| Crystal | Symmetry | Method | Unit cell volume [Å³] | Number of atoms in the cell |
|---|---|---|---|---|
| silver hexachloroplatinate(IV) | P-31m | r²SCAN+rVV10 | 196.3 | 9 |
| Fe1 Pd3 Pt4 | P4/mmm | DFT (PBEsol) | 115.4 | 8 |